Computed values

Calculations on Pu(IO3)4 (P42/n) with r²SCAN+rVV10 yield an electric field gradient Vzz at I of -54.5 ×10²¹ V/m², a η of the EFG at I of 0.27, an absolute value of the nuclear quadrupole coupling constant of iodine of 907 MHz and a position of the highest-frequency peak in the iodine NQR spectrum of 268 MHz.
With r²SCAN, we obtain for LaMnNiGe2 (I-4m2) an electric field gradient Vzz at La of -0.22 ×10²¹ V/m², a η of the EFG at La of 0.00, an absolute value of the nuclear quadrupole coupling constant of lanthanum of 1.12 MHz, a position of the highest-frequency peak in the lanthanum NQR spectrum of 0.240 MHz, an electric field gradient Vzz at Mn of 0.18 ×10²¹ V/m² and a η of the EFG at Mn of 0.00.
With r²SCAN+rVV10, we obtain for CaYAuTe3 (Pnma) an electric field gradient Vzz at Ca of -1.14 ×10²¹ V/m², a η of the EFG at Ca of 0.84, an absolute value of the nuclear quadrupole coupling constant of calcium of 1.12 MHz, a position of the highest-frequency peak in the calcium NQR spectrum of 0.222 MHz, an electric field gradient Vzz at Y of -1.70 ×10²¹ V/m² and a η of the EFG at Y of 0.46.
Calculations on SrIr2Ge2 (I4/mmm) with r²SCAN yield an electric field gradient Vzz at Sr of -5.81 ×10²¹ V/m², a η of the EFG at Sr of 0.00, an absolute value of the nuclear quadrupole coupling constant of strontium of 42.9 MHz, a position of the highest-frequency peak in the strontium NQR spectrum of 7.14 MHz, an electric field gradient Vzz at Ge of 5.46 ×10²¹ V/m² and a η of the EFG at Ge of 0.00.
Calculations on AcCmV2O8 (I-4m2) with r²SCAN yield an electric field gradient Vzz at Ac of 4.82 ×10²¹ V/m² and a η of the EFG at Ac of 0.00.
Calculations on Ba3LaScS6 (R-3c) with r²SCAN+rVV10 yield an electric field gradient Vzz at Ba of 5.49 ×10²¹ V/m², a η of the EFG at Ba of 0.39, an absolute value of the nuclear quadrupole coupling constant of barium of 31.3 MHz, a position of the highest-frequency peak in the barium NQR spectrum of 16.1 MHz, an electric field gradient Vzz at La of -19.3 ×10²¹ V/m² and a η of the EFG at La of 0.00.
With r²SCAN, we obtain for MgNi2Si (Pnma) an electric field gradient Vzz at Mg of 0.58 ×10²¹ V/m², a η of the EFG at Mg of 0.83, an absolute value of the nuclear quadrupole coupling constant of magnesium of 2.78 MHz, a position of the highest-frequency peak in the magnesium NQR spectrum of 0.757 MHz, an electric field gradient Vzz at Ni of -2.00 ×10²¹ V/m² and a η of the EFG at Ni of 0.28.
With r²SCAN+rVV10, we obtain for Ba2GaSb2 (Ibam) an electric field gradient Vzz at Ba of -1.83 ×10²¹ V/m², a η of the EFG at Ba of 0.94, an absolute value of the nuclear quadrupole coupling constant of barium of 10.5 MHz, a position of the highest-frequency peak in the barium NQR spectrum of 5.95 MHz, an electric field gradient Vzz at Ga of -0.29 ×10²¹ V/m² and a η of the EFG at Ga of 0.40.
With r²SCAN+rVV10, we obtain for Ba4SbPO (I4mm) an electric field gradient Vzz at O of 2.32 ×10²¹ V/m², a η of the EFG at O of 0.00, an absolute value of the nuclear quadrupole coupling constant of oxygen of 1.44 MHz and a position of the highest-frequency peak in the oxygen NQR spectrum of 0.431 MHz.
With r²SCAN, we obtain for LaMn4Ga8 (I4/mmm) an electric field gradient Vzz at La of 8.24 ×10²¹ V/m², a η of the EFG at La of 0.05, an absolute value of the nuclear quadrupole coupling constant of lanthanum of 41.1 MHz, a position of the highest-frequency peak in the lanthanum NQR spectrum of 8.80 MHz, an electric field gradient Vzz at Mn of -4.31 ×10²¹ V/m² and a η of the EFG at Mn of 0.31.
With r²SCAN, we obtain for Ba3(BO3)(PO4) (P63mc) an electric field gradient Vzz at B of 2.69 ×10²¹ V/m², a η of the EFG at B of 0.00, an absolute value of the nuclear quadrupole coupling constant of boron of 2.64 MHz, a position of the highest-frequency peak in the boron NQR spectrum of 1.32 MHz, an electric field gradient Vzz at P of 0.072 ×10²¹ V/m² and a η of the EFG at P of 0.00.
With r²SCAN+rVV10, we obtain for SrAc2S4 (I-42d) an electric field gradient Vzz at S of -1.62 ×10²¹ V/m², a η of the EFG at S of 0.74, an absolute value of the nuclear quadrupole coupling constant of sulfur of 2.71 MHz and a position of the highest-frequency peak in the sulfur NQR spectrum of 1.48 MHz.